Calculated properties

IrNiSi2 (Pmn21) was studied in MACE-MPA-0 (machine-learned potential), where its unit cell volume equals 107.6 Å³ and its number of atoms in the cell equals 8.